Simulation summary

We ran DFT (LDA) on Ba₂TlRbCl₆ [R3] and found that its energy of formation is -2.22 eV per atom.
When Sc2Os5B4 [Pbam] is calculated with DFT (r2SCAN), the energy of formation is -0.53 eV per atom.
When Pb4SnSe4Te [R3m] is calculated with DFT (LDA) (remark: doubtful: it includes the strain energy of another functional's geometry), the energy of formation is -0.47 eV per atom.
When ErBiCl6 [C2] is calculated with r²SCAN+rVV10, the energy of formation is -1.95 eV per atom.